{"formula": "Ir₂Bi₅O₁₂", "sg": "C2/m, monoclinic", "xc": "HSE06", "hole effective mass along the heaviest direction [m_0]": 1.6, "density-of-states mass m_d* for holes [m_0]": 0.94, "valence band effective density of states N_v at 300 K [per cm³]": 2.3e+19}
{"formula": "AgCe₃SiS₇", "sg": "P6₃, hexagonal", "xc": "HSE06", "hole effective mass along the heaviest direction [m_0]": 6.4, "density-of-states mass m_d* for holes [m_0]": 2.2, "valence band effective density of states N_v at 300 K [per cm³]": 8.2e+19}